| formula | symmetry | system | method | remark | result |
|---|---|---|---|---|---|
| cubic Sr₃AlO | Pm3̄m | - | r²SCAN+rVV10 | - | G 30.6 GPa; modulus of elasticity in tension 74.7 GPa; Poisson's ratio 0.22; crystal density 3.72 g/cm3; bulk modulus 44.6 GPa; Ranganathan–Ostoja-Starzewski anisotropy index 0.22 |
| ScHf2Al2 | P4/mbm | - | r2SCAN | - | first-neighbor distance r(Al–Al) 2.63 Å; minimum Hf–Al interatomic distance 2.79 Å; minimum Sc–Al interatomic distance 3.06 Å |
| CrFeRh6 | P4/mmm | - | r2SCAN | - | zz component of the Cr electric-field-gradient tensor in its principal axis system -0.21 ×10²¹ V/m²; Cr quadrupolar asymmetry parameter ηQ 0.00; magnitude of CQ(Cr) 0.767 MHz; highest Cr NQR frequency 0.383 MHz; zz component of the Fe electric-field-gradient tensor in its principal axis system -1.21 ×10²¹ V/m²; Fe quadrupolar asymmetry parameter ηQ 0.00 |
| monoclinic MgBe₂SeS₂ | Cc | - | r2SCAN | - | average distance between Se and its 2 nearest neighbours 2.245 Å; average distance between S and its 2 nearest neighbours 2.131 Å |
| trigonal BiNi₂Se₃ | P3̄m1 | - | r2SCAN | - | largest spin magnetic moment in an atom-centered sphere 1.07 Bohr magnetons |
| MgIr4Ga3 | P4/mmm | - | r2SCAN | - | reflectance at 450 nm 45 %; reflectance at 550 nm 45 %; reflectance at 633 nm 46 %; reflectance at 650 nm 46 % |
| monoclinic C₁₀H₈O₆Pb | C2/c | - | r²SCAN+rVV10 | - | occupation n_6s per Pb atom 1.9; Pb 6s-band center vs. VBM (occupied states) -5.09 eV; occupation n_6p per Pb atom 0.9; Pb 6p-band center vs. VBM (occupied states) -3.34 eV; occupation n_1s per H atom 0.6; H 1s-band center vs. VBM (occupied states) -5.45 eV |
| hexagonal V₂MoCrN₄ | P6̄m2 | - | PBEsol | - | electronic density of states near the Fermi level (within about 0.2 eV) 0.479 states/eV per atom; Hill-averaged shear modulus GH 250.9 GPa; isotropic Young's modulus in the Voigt–Reuss–Hill (VRH) scheme 611.9 GPa; elastic constant C11 644.6 GPa; elastic constant C12 177.9 GPa; elastic constant C13 203.3 GPa |
| orthorhombic Sr₂SnO₄ | Cmce | H interstitial | HSE06 | - | charge-state transition level (1+/1-) referenced to the VBM 3.72 eV; charge-state transition level (1+/1-) under the CBM 0.89 eV |
| 1L-PtSeS/1L-MoTe₂ | - | - | r²SCAN+rVV10 with HSE06 band edges | this method failed a lab check: barrier for holes | hole barrier from MoTe₂ into PtSeS 1.44 eV |
| triclinic C₁₁H₁₁N₃O₂ | P1̄ | - | r²SCAN + SOC | - | electronic band gap at the r2SCAN+SOC level 1.28 eV |
| trigonal SrGaNpO₆ | P3̄1c | - | r2SCAN | - | zz component of the Sr electric-field-gradient tensor in its principal axis system -4.09 ×10²¹ V/m²; Sr quadrupolar asymmetry parameter ηQ 0.00; magnitude of CQ(Sr) 30.1 MHz; highest Sr NQR frequency 5.02 MHz; zz component of the Ga electric-field-gradient tensor in its principal axis system 0.103 ×10²¹ V/m²; Ga quadrupolar asymmetry parameter ηQ 0.00 |
| Ca5As4P4 | C2/m | (131) surface, ending in P over As, from the bulk band edges | HSE06 | - | conduction band minimum below the vacuum level 3.00 eV |
| trigonal La₄Ta₄W₅O₂₇ | P3̄c1 | wavelength: 633, thickness: 10 | r2SCAN | - | minimum plasma frequency over polarization directions 2.97 eV; median-to-maximum ratio of the plasma frequencies along the three principal axes 1; optical transmission window width above the lowest-energy plasmon 0.00 eV; spectral reflectance at 633 nm 40 %; localised surface plasmon Q factor (−ε1/ε2) for 633 nm light 0.72; L* value 51 |
| Ca2Nb2O7 | C2/m | at 300 K | r2SCAN | - | median mean free path of heat-carrying phonons 31 nm; median group velocity vg of the heat carriers 3.1 km s⁻¹; median lifetime of heat-carrying phonons 9.2 ps |
| VB3 | R-3m | - | BLYP | - | V/N 8.8 Å3/atom |